First-principles data

| compound | symmetry | method | free-carrier plasma frequency [eV] | root-mean-square Fermi velocity [×10⁵ m/s] | interconnect figure of merit ρλ [×10⁻¹⁶ Ω m²] | lowest plasma frequency ω<sub>p</sub> [eV] | plasma frequency along the direction where it is highest [eV] | resistivity–mean free path product along the best axis [×10⁻¹⁶ Ω m²] |
|---|---|---|---|---|---|---|---|---|
| tetragonal ScCu<sub>2</sub>Zn<sub>9</sub> | I4<sub>1</sub>/amd, tetragonal | DFT-r2SCAN | 4.17 | 6.36 | 19.6 | 3.70 | 4.39 | 17.9 |